Computed values

With r2SCAN, we obtain for tetragonal GaBN<sub>2</sub> [P-4m2] (remark: doubtful: the cell and its end members may not have kept one structure) an energy relative to the composition-weighted average of BN and GaN in their F-43m forms of 349.8 meV/atom.